Calculated properties

| Formula | Symmetry | Method | Remark | Result |
|---|---|---|---|---|
| IrN2 | P21/c | DFT-r2SCAN | - | formation energy 0.3 eV per atom |
| orthorhombic aluminum thiophosphate | I222, no. 23 | r2SCAN and r2SCAN+rVV10 | signs depend on the cell's orientation | electrons' part of the Pockels coefficient (r41) -1.43 pm/V; electrons' part of the Pockels coefficient (r52) -1.05 pm/V; electrons' part of the Pockels coefficient (r63) -1.13 pm/V |